Calculated properties

r2SCAN+U gives Cd2Mn3O8 [C2/m] an elastic constant (C11) of 235 GPa, an elastic constant (C12) of 90.7 GPa, an elastic constant (C13) of 124 GPa, an elastic constant (C22) of 283 GPa, an elastic constant (C23) of 110 GPa and an elastic constant (C33) of 258 GPa. r²SCAN gives KNaEuNbO5 [P4/nmm] an elastic constant (C11) of 191 GPa, an elastic constant (C12) of 37.8 GPa, an elastic constant (C13) of 47.6 GPa, an elastic constant (C33) of 115 GPa, an elastic constant (C44) of 32.1 GPa and an elastic constant (C66) of 33.8 GPa.